Na3AgI4 (P-43m) by PET-OMat-S (machine-learned potential) → volume of the unit cell 346.2 Å³, number of formula units Z 1
Cs2Pt4SeS5 (Cm) by r2SCAN meta-GGA → unit cell volume 634.9 Å³, number of formula units Z 2